Calculated properties

According to r2SCAN, Nb4GaC2N in P-6m2 has an energy above hull of 50 meV/atom, a cohesive energy of 6.84 eV/atom, a states at Fermi level of 0.43 per eV per atom, an unenhanced Sommerfeld coefficient of 8.16 mJ/(mol K²) and a density of 7.71 g/cm³. According to r2SCAN, V5MoFe4 in P4/mmm has an energy above hull of 57 meV/atom, a cohesive energy of 4.82 eV/atom, a states at Fermi level of 0.68 per eV per atom, an unenhanced Sommerfeld coefficient of 16.1 mJ/(mol K²) and a density of 7.28 g/cm³.